{"formula": "AgCdCl6Mn", "sg": "P-31c", "xc": "HSE06", "maximum absolute site-projected moment within Mn spheres [μB]": 4.18, "maximum absolute site-projected moment within Ag spheres [μB]": 0.17}
{"formula": "Cl2H2Pa", "sg": "R-3m", "xc": "HSE06", "maximum absolute site-projected moment within Pa spheres [μB]": 0.70}
{"formula": "alpha-B2MnO4", "xc": "HSE06", "maximum absolute site-projected moment within Mn spheres [μB]": 4.24}
{"formula": "MgMn2O9P2", "sg": "Pnma", "xc": "HSE06", "maximum absolute site-projected moment within Mn spheres [μB]": 3.39}
{"formula": "CuS5Sr2Te", "sg": "Cmc21", "xc": "HSE06", "maximum absolute site-projected moment within Cu spheres [μB]": 0.38, "maximum absolute site-projected moment within S spheres [μB]": 0.12}
{"formula": "mullite-type Al2Bi2Fe2O9", "xc": "HSE06", "maximum absolute site-projected moment within Fe spheres [μB]": 3.77, "maximum absolute site-projected moment within O spheres [μB]": 0.15}
{"formula": "Bi2O24P6V3", "sg": "P1", "xc": "HSE06", "maximum absolute site-projected moment within V spheres [μB]": 0.80}
{"formula": "CsF6TiV", "sg": "Imma", "xc": "HSE06", "maximum absolute site-projected moment within V spheres [μB]": 2.25, "maximum absolute site-projected moment within Ti spheres [μB]": 0.74}
{"formula": "Ba3CrO9Zr2", "sg": "C2/m", "xc": "HSE06", "maximum absolute site-projected moment within Cr spheres [μB]": 1.72}
{"formula": "As3Ni4S4Se", "sg": "R3", "xc": "HSE06", "maximum absolute site-projected moment within Ni spheres [μB]": 1.26, "maximum absolute site-projected moment within As spheres [μB]": 0.13}
{"formula": "Cs2NaRuF6", "sg": "Fm-3m", "xc": "HSE06", "maximum absolute site-projected moment within Ru spheres [μB]": 0.66}
{"formula": "Ag3ZnF6", "sg": "P21/c", "xc": "HSE06", "maximum absolute site-projected moment within Ag spheres [μB]": 0.61}
{"formula": "MgMoO6Sc2", "sg": "P1", "xc": "HSE06", "maximum absolute site-projected moment within Mo spheres [μB]": 1.05}
{"formula": "BaF7NiZn", "sg": "P21/c", "xc": "HSE06", "maximum absolute site-projected moment within Ni spheres [μB]": 0.85}
{"formula": "BNa3O7SiV", "sg": "P21/m", "xc": "HSE06", "maximum absolute site-projected moment within V spheres [μB]": 0.78}
{"formula": "Br7ClSc3", "sg": "Cm", "xc": "HSE06", "maximum absolute site-projected moment within Sc spheres [μB]": 0.27}
{"formula": "Ba3IrN3", "sg": "P63/m", "xc": "HSE06", "maximum absolute site-projected moment within Ir spheres [μB]": 0.23, "maximum absolute site-projected moment within N spheres [μB]": 0.16}
{"formula": "Ca2IrMnO6", "sg": "P21/c", "xc": "HSE06", "maximum absolute site-projected moment within Mn spheres [μB]": 3.32, "maximum absolute site-projected moment within Ir spheres [μB]": 0.82, "maximum absolute site-projected moment within O spheres [μB]": 0.17}
{"formula": "BaMn2O8P2", "sg": "C2", "xc": "HSE06", "maximum absolute site-projected moment within Mn spheres [μB]": 4.14}
{"formula": "AuO6V2", "sg": "C2/c", "xc": "HSE06", "maximum absolute site-projected moment within Au spheres [μB]": 0.44}
{"formula": "H6IrK2", "sg": "Fm-3m", "xc": "HSE06", "maximum absolute site-projected moment within Ir spheres [μB]": 0.42}
{"formula": "FeCoAlSi", "sg": "F-43m", "xc": "HSE06", "maximum absolute site-projected moment within Fe spheres [μB]": 1.25, "maximum absolute site-projected moment within Co spheres [μB]": 0.97}
{"formula": "CaNiO4Rh", "sg": "C2/c", "xc": "HSE06", "maximum absolute site-projected moment within Ni spheres [μB]": 1.67, "maximum absolute site-projected moment within Rh spheres [μB]": 0.56}
{"formula": "Bi2MnNiO6", "sg": "R3", "xc": "HSE06", "maximum absolute site-projected moment within Mn spheres [μB]": 2.73, "maximum absolute site-projected moment within Ni spheres [μB]": 1.68}
{"formula": "CeVO4", "sg": "I41/amd", "xc": "HSE06", "maximum absolute site-projected moment within Ce spheres [μB]": 0.95}
{"formula": "LuMn2O5", "sg": "Pbam", "xc": "HSE06", "maximum absolute site-projected moment within Mn spheres [μB]": 3.27}
{"formula": "green phase BaCuLu2O5", "xc": "HSE06", "maximum absolute site-projected moment within Cu spheres [μB]": 0.71}
{"formula": "S2Se4TaW2", "sg": "R3m", "xc": "HSE06", "maximum absolute site-projected moment within Ta spheres [μB]": 0.38}
{"formula": "Li2Ba2TcO6", "sg": "R-3m", "xc": "HSE06", "maximum absolute site-projected moment within Tc spheres [μB]": 0.55}